Simulation summary

## α-quartz silicon(IV) oxide (space group P3₂21), vacancy–carbon complex (v_Si–C_Si)
DFT (r2SCAN) results
remark: C_Si–v_Si(0) may not be converged; C_Si–v_Si can rearrange into a lower defect
binding energy (positive if they attract) (C_Si(0) + v_Si(0) → C_Si–v_Si(0)): 0.72 eV

## 4H-SiC (space group P63mc), B on C's site next to interstitial F
hybrid DFT (HSE06) results
remark: B_C–F_i(+4) may not be converged
binding energy (positive if they attract) (B_C(+1) + F_i(+1) + 2 h⁺ → B_C–F_i(+4)): 2.77 eV

## m-zirconium(IV) oxide, fluorine–carbon complex (Fᵢ–C_O)
PBE0 results
remark: C_O–F_i(+4) can rearrange into a lower defect; C_O–F_i can rearrange into a lower defect; F_i can rearrange into a lower defect
binding energy (positive if they attract) (C_O(+5) + F_i(-1) → C_O–F_i(+4)): 2.48 eV

## diamond cubic elemental silicon (space group Fd3̄m), silicon–phosphorus complex (Siᵢ–P_Si)
hybrid DFT (HSE06) results
remark: P_Si–Si_i(+1) has rearranged away from the named sites
binding energy (positive if they attract) (P_Si(+1) + Si_i(0) → P_Si–Si_i(+1)): 0.68 eV

## hafnium zirconate (space group Pc), aluminum–aluminum complex (Al_Zr–Al_Hf), an ordered alloy
hybrid DFT (HSE06) results
binding energy (positive if they attract) (Fermi level at mid-gap): 0.19 eV
binding energy (positive if they attract) (Fermi level at the conduction band's bottom): 0.19 eV